| Compound | Space group | Functional | Unit-cell volume (12 atoms) [Å³] |
|---|---|---|---|
| YPt2Au3 intermetallic | Imm2 | r2SCAN | 222.8 |